Calculated properties

Task: estimate the r²SCAN+U result for monoclinic CeTaO4 (P21/c).
Answer: K/G 2.38, speed of sound (longitudinal) 5.34 km s⁻¹, speed of sound (transverse waves) 2.77 km s⁻¹, average sound speed v_avg 3.10 km s⁻¹, T_D 388 K and lower limit of lattice thermal conductivity 1.1 W/m·K